First-principles data

trigonal HfVS2Te2 (P-3m1) / optB88-vdW / volume of the unit cell: 139.1 Å³ / number of formula units Z: 1
trigonal BiSbS2 (P3m1) / PBEsol+D3(BJ) / volume of the unit cell (Z = 3): 293.3 Å³
K4BeP2 (R-3m) / PET-OMat-S (machine-learned potential) / volume of the unit cell (hexagonal axes, Z = 3): 687.1 Å³
trigonal TlCaUBr6 (P-31c) / r²SCAN+U / volume of the unit cell (Z = 2): 696.1 Å³ / volume per atom: 38.67 Å³
cubic indium(III) nitride (F-43m) / PET-OMat-S (machine-learned potential) / volume of the unit cell (8 atoms): 128.8 Å³ / volume per atom: 16.11 Å³
tetragonal Ba2TiSnO6 (P4/mmm) / r²SCAN / volume of the unit cell: 134.6 Å³ / number of formula units Z: 1 / volume per atom: 13.46 Å³
rhombohedral K4BeAs2 (R-3m) / GGA-PBEsol / volume of the unit cell (hexagonal axes): 704.9 Å³ / number of formula units Z: 3 / volume per atom: 33.57 Å³
NaPbRhF6 (P42nm) / r²SCAN / volume of the unit cell: 280.1 Å³ / number of atoms in the cell: 18 / volume per atom: 15.56 Å³
orthorhombic Y3GeTe2 (Immm) / GGA-PBEsol / volume of the unit cell: 324.6 Å³ / number of formula units Z: 2
monoclinic InGaAlP3 (Cm) / GGA-PBE / volume of the unit cell (Z = 2): 270.5 Å³ / volume per atom: 22.54 Å³
ZrNb5N6 (R32) / r²SCAN / volume of the unit cell (hexagonal axes): 398.8 Å³ / number of atoms in the cell: 36
hexagonal indium monotelluride (P63/mmc) / PET-OMAD-S+D3(BJ) (machine-learned potential) / volume of the unit cell: 263.2 Å³ / number of atoms in the cell: 8
SnI2 (P3m1) / r²SCAN+rVV10 / volume of the unit cell (9 atoms): 366.0 Å³
trigonal Cd2SeTe (P3m1) / GGA-PBE / volume of the unit cell: 132.0 Å³ / number of formula units Z: 1
zinc-blende mercuric telluride / Stillinger-Weber (force field) / volume of the unit cell: 269.6 Å³ / number of atoms in the cell: 8
rhombohedral Ti2Nb2C3 (R-3m) / PET-OMat-S (machine-learned potential) / volume of the unit cell (hexagonal axes): 256.0 Å³ / number of atoms in the cell: 21